Calculated properties

Ni-Pt-Au-Zn compound NiPtAuZn (P4/mmm), superlattice with 2/2 periodicity | PBEsol+DMFT | Sommerfeld coefficient: 19.140 mJ/(mol K²)